{"formula": "B2 RhGa", "sg": "Pm-3m", "xc": "r²SCAN", "volume of the conventional unit cell [Å³]": 27.08, "number of formula units Z": 1}
{"formula": "Rb2CdSiS4", "sg": "I-42m", "xc": "HSEsol", "conventional cell volume [Å³]": 404.6, "number of atoms in the cell": 16}